First-principles data

At the r²SCAN+rVV10 level, Cs2ReCl6 (Fm-3m) shows a bulk-to-shear modulus ratio of 1.79, a longitudinal speed of sound of 2.57 km s⁻¹, a sound velocity vT (shear mode) of 1.45 km s⁻¹, a mean sound speed of 1.62 km s⁻¹, a Debye temp. of 156 K and a κ_min of 0.32 W/m·K.
At the r²SCAN+rVV10 level, Sr2Sn2N (P21/m) (remark: metallic, and in good metals electrons carry most of the heat) shows a bulk-to-shear modulus ratio of 1.99, a longitudinal speed of sound of 3.79 km s⁻¹, a sound velocity vT (shear mode) of 2.08 km s⁻¹, a mean sound speed of 2.32 km s⁻¹, a Debye temp. of 229 K and a κ_min of 0.49 W/m·K.